According to r2SCAN, orthorhombic In₅Sr₃ (Cmcm) has a real relative permittivity (n² − k²) at 633 nm of 0.44 and an optical dielectric constant (imaginary part, 633 nm) of 24. According to r2SCAN, Ba2Ir2GaSn3 (Cm) has a real relative permittivity (n² − k²) at 633 nm of -0.81 and an optical dielectric constant (imaginary part, 633 nm) of 11. According to r2SCAN, Y6C2AsS3 (C2/m) has a real relative permittivity (n² − k²) at 633 nm of 8.0 and an optical dielectric constant (imaginary part, 633 nm) of 5.7. According to r2SCAN, CaPt2ZnSi2 (P-3m1) has a real relative permittivity (n² − k²) at 633 nm of -3.3 and an optical dielectric constant (imaginary part, 633 nm) of 11. According to r2SCAN, NiGaGe (F-43m) has a real relative permittivity (n² − k²) at 633 nm of 3.2 and an optical dielectric constant (imaginary part, 633 nm) of 11. According to r2SCAN, tetragonal AlW (P4/nmm) has a real relative permittivity (n² − k²) at 633 nm of 15 and an optical dielectric constant (imaginary part, 633 nm) of 12. According to r2SCAN, Ca3Au3Al8 (C2/m) has a real relative permittivity (n² − k²) at 633 nm of -4.2 and an optical dielectric constant (imaginary part, 633 nm) of 25. According to r2SCAN, orthorhombic Bi₂Pd₈P (Immm) has a real relative permittivity (n² − k²) at 633 nm of -4.7 and an optical dielectric constant (imaginary part, 633 nm) of 19.